Computed values

W51Y20Pd17Al12 glass (at.%) by DFT-r2SCAN (remark: a learned potential made the glass; the alloy has partly unmixed) → c_v (harmonic, 500 K) 0.184 J/g·K, c_v (harmonic, 600 K) 0.185 J/g·K